Calculated properties

Zn2Ca3P4 in C2/m by r2SCAN -> plasma energy 0.74 eV, root mean square (RMS) electron velocity on the Fermi surface 2.67 ×10⁵ m/s, bulk resistivity × electron mean free path 261 ×10⁻¹⁶ Ω m², min. plasma freq. 0.29 eV, largest intraband plasma frequency 0.91 eV, product of resistivity and electron mean free path along the most favourable axis 174 ×10⁻¹⁶ Ω m²